Simulation summary

Formula, Space group, Theory, Result
triclinic Ni(NO₃)₂·4H₂O, P-1, r²SCAN+U+rVV10, unit cell volume 358.7 Å³; number of atoms in the cell 42
rhombohedral HfAlCN, R3m, DFT-r2SCAN, "unit cell volume (hexagonal axes, 12 atoms) 128.9 Å³"
orthorhombic AgLiPd₂Hf₂, Amm2, MACE-MPA-0 (machine-learned potential), unit cell volume (Z = 2) 210.3 Å³
tetragonal Rh₅ScMg₄, P4/mmm, DFT-PBEsol, unit cell volume 149.4 Å³; number of atoms in the cell 10
Ag3VSe4, P-43m, DFT-r2SCAN, unit cell volume 234.2 Å³; number of atoms in the cell 8; volume per atom 29.27 Å³
cubic Laves phase Fe₂Sc, -, DFT-PBEsol, unit cell volume 320.1 Å³; number of formula units Z 8
In2TiF6, P-3m1, HSE06+D3, unit cell volume 173.1 Å³; number of atoms in the cell 9
monoclinic Bi₂Pb₂O₅, C2/m, r²SCAN+rVV10, unit cell volume 327.8 Å³; number of formula units Z 2
trigonal SnSi₃C₄, P3m1, GFN1-xTB (tight binding), unit cell volume 93.97 Å³; number of formula units Z 1
AgI2, R-3m, r²SCAN+rVV10, "unit cell volume (hexagonal axes, 18 atoms) 715.0 Å³"
SrAu2SiSe4, I222, DFT-PBEsol, unit cell volume (Z = 2) 405.7 Å³
orthorhombic dirubidium sulfide (Rb₂S), Pnma, DFT-PBEsol, unit cell volume (12 atoms) 409.2 Å³
Fe4Co3Mn, Pmmm, MACE-MPA-0 (machine-learned potential), unit cell volume 92.36 Å³; number of formula units Z 1
tetragonal InZnIr₂Co₂Hf₂, P-4m2, DFT-r2SCAN, unit cell volume 124.1 Å³; number of formula units Z 1
rhombohedral FeBi₂SrO₆, R3, r²SCAN+U, unit cell volume (hexagonal axes) 439.5 Å³; number of formula units Z 3
TlMgVBr6, C2, r²SCAN+U+rVV10, unit cell volume 558.9 Å³; number of atoms in the cell 18
orthorhombic Ga₄PtCa, Cmcm, DFT-r2SCAN, unit cell volume (24 atoms) 443.3 Å³
NbVB2, I41md, DFT-HSE06, unit cell volume 161.7 Å³; number of formula units Z 4
tetragonal ordered ZnTe₀.₅S₀.₅, P-4m2, Stillinger-Weber (force field), unit cell volume 96.93 Å³; number of atoms in the cell 4
cubic Bi₃In₄Sb, P-43m, DFT-r2SCAN, unit cell volume (Z = 1) 301.6 Å³; volume per atom 37.70 Å³
monoclinic ordered K₃AuSi₁.₅Ge₂.₅, Pm, PET-MAD-S 1.6 (machine-learned potential), unit cell volume (16 atoms) 478.1 Å³
trigonal Nb₆CN₅, P-3m1, r²SCAN+SOC, unit cell volume (12 atoms) 130.1 Å³; volume per atom 10.85 Å³
hexagonal mercury(II) telluride (HgTe), P6₄22, Stillinger-Weber (force field), unit cell volume (Z = 3) 188.0 Å³
trigonal Nb₄Pb₂Ba₃O₁₅, P3m1, DFT-PBEsol, unit cell volume (24 atoms) 332.6 Å³